Calculated properties

## Ni2ZrAl (Fm-3m)
r2SCAN results
Tc using a Morel–Anderson pseudopotential μ* of 0.10: 7.6 K
Tc using a Morel–Anderson pseudopotential μ* of 0.16: 5.2 K

## TiSi (Cmcm, orthorhombic)
r2SCAN results
Tc using a Morel–Anderson pseudopotential μ* of 0.10: 0.00 K
Tc using a Morel–Anderson pseudopotential μ* of 0.16: 0.00 K

## B11 TiAu
PBEsol with spin–orbit coupling results
Tc using a Morel–Anderson pseudopotential μ* of 0.10: 0.00 K
Tc using a Morel–Anderson pseudopotential μ* of 0.16: 0.00 K

## ZrPtCu4 (F-43m, cubic)
PBEsol with spin–orbit coupling results
Tc using a Morel–Anderson pseudopotential μ* of 0.10: 0.00 K
Tc using a Morel–Anderson pseudopotential μ* of 0.16: 0.00 K